ZnMnIn4S8 (space group Cm, #8) was studied in r2SCAN+rVV10 shifted to the HSE06 gap, where its static index of refraction (electronic only) equals 2.42, its ion-clamped dielectric constant equals 5.85, its refractive index at 589 nm equals 2.58, its long-wavelength Δn equals 0.097, its Δn at 589 nm equals 0.150 and its photon energy at which the direct absorption coefficient reaches 1 μm⁻¹ equals 2.55 eV.
Within r2SCAN+rVV10 with HSE06 band edges, F-43m ZnTe(110)/Pbam Pb3O4(100) is found to have a hole barrier from ZnTe into Pb3O4 of 1.52 eV and an electron barrier from Pb3O4 into ZnTe of 1.81 eV.
Within r2SCAN0, phosphoric acid (space group P21/c, #14) is found to have a calculated minimum direct band gap of 9.10 eV.
Within HSE, Ba12V4O19 (space group C2, #5) is found to have a calculated band gap E_g of 0.00 eV.
Mg2InCuAl3Ge2 (space group Amm2, #38) was studied in r²SCAN, where its mean atomic volume equals 17.9 Å^3/atom.
Within PBEsol+SOC, Er2CF2 (space group P-3m1, #164) is found to have a total magnetic moment per atom of 1.13 Bohr magnetons per atom.
Rh2In2Sn (space group P-3m1, #164) was studied in BLYP, where its min. optical phonon freq. at Γ (imag. as negative) equals 84.62 1/cm.
Within N12-SX, Hf2SnSe6 (space group P-3m1) (+1% biaxial strain in the (0001) plane) is found to have a calculated band gap E_g of 1.26 eV.
Zr4CuGe (space group I422, #97) was studied in r²SCAN, where its total magnetic moment per atom equals 0.00 Bohr magnetons per atom.
Within r²SCAN, Ti3O (space group P312) is found to have an elastic stiffness C11 of 257 GPa, an elastic stiffness C12 of 140 GPa, an elastic stiffness C13 of 91.5 GPa, an elastic stiffness C33 of 339 GPa, an elastic stiffness C44 of 97.4 GPa and an elastic stiffness C15 of -33.8 GPa.
AlSH (space group P1, #1) was studied in G0W0+BSE, where its lowest direct exciton binding energy equals 0.899 eV, its energy of the first bright exciton equals 3.029 eV and its n(589 nm) with excitonic effects equals 2.370.
Within r2SCAN+rVV10, K2Ti(OH)6 (space group R-3) is found to have a convex hull distance ΔE_hull of 61 meV/atom, an energy of cohesion of 4.22 eV per atom and a ρ of 2.28 g/cc.
Within HSE, HgPbMn2Te4 (space group C2/m, #12) (keeping the HgPbZn2Te4 lattice) is found to have a largest on-site spin moment of 4.455 μ_B.
Within HSE, WMo2O6 (space group P42/mnm, #136) is found to have an ion-clamped dielectric constant of 7.73, a refr. index of 2.78, a birefringence Δn of 0.048, a sub-gap reflectivity R of 0.222 and a clamped-ion polarisability of 17.6 Å³ per formula unit.
LiSrN (space group P42/mmc, #131) was studied in HSE06 with spin–orbit coupling, where its intrinsic a-axis thermopower at 600 K equals -812 μV/K, its intrinsic a-axis thermopower at 900 K equals -561 μV/K, its undoped c-axis Seebeck coefficient at 600 K equals -577 μV/K and its undoped c-axis Seebeck coefficient at 900 K equals -431 μV/K.
Within r²SCAN, Zr11Co4Zn9 (space group Cmmm, #65) is found to have a mean atomic volume of 17.4 Å^3/atom.
Within r²SCAN, InGaAl4P6 (space group P3m1) is found to have a min. optical phonon freq. at Γ (imag. as negative) of 48.74 1/cm, an orientationally averaged electronic relative permittivity ε_r,∞ of 7.986 and an isotropically averaged refractive index n(λ → ∞) of 2.826.
Within r2SCAN+rVV10, P21/c SrNb2O6(010)/Pnma GeSe(001) is found to have a work of separation of 0.453 J/m2, a minimum atom–atom distance between film and substrate of 1.97 Å and an interface dipole potential of -0.108 eV.
Within r²SCAN, Y4GeCSb (space group Cmcm) is found to have an ε_1 at 633 nm of 8.2 and an ε″(633 nm) of 11.
Mg16TeSe8S7 (space group I-42m) was studied in r2SCANh, where its calculated band gap E_g equals 3.68 eV.
The (211) face of bcc cesium was studied in r2SCAN+rVV10, where its surface energy γ equals 0.10 J/m2.
Y3Se2S2 (space group C2/m, #12) was studied in MACE-MPA-0 (machine-learned potential), where its min. optical phonon freq. at Γ (imag. as negative) equals 80.12 1/cm.
Within r²SCAN, YAg7Al5 (space group Imm2) is found to have a principal component of the electric field gradient at the yttrium site of 1.25 ×10²¹ V/m² and an electric field gradient asymmetry η at the yttrium nucleus of 0.21.
Ba2ZnF6 (space group Cmce) was studied in HSE, where its calculated band gap E_g equals 7.42 eV.